DFT results

When SrAl2Se4 in Cccm is calculated with GW (G0W0@r²SCAN), the theoretical bandgap is 4.79 eV.
We ran DFT-r2SCAN on Ti2NbSi2 in P4/mbm and found that its imaginary part of the interband dielectric function at 0.5 eV is 58, its imaginary part of the interband dielectric function at 0.75 eV is 37, its imaginary part of the interband dielectric function at 1 eV is 36, its imaginary part of the interband dielectric function at 1.25 eV is 30, its imaginary part of the interband dielectric function at 1.5 eV is 24 and its imaginary part of the interband dielectric function at 2 eV is 19.
We ran DFT-r2SCAN on ScNiPtGa in P-6m2 and found that its enthalpy of formation is -0.84 eV per atom.
We ran r²SCAN+U+rVV10 on rhombohedral Mn3VI8 in R-3m, rhombohedral and found that its V quadrupolar coupling magnitude is 0.173 MHz and its maximum vanadium nuclear quadrupole resonance (NQR) frequency is 0.037 MHz.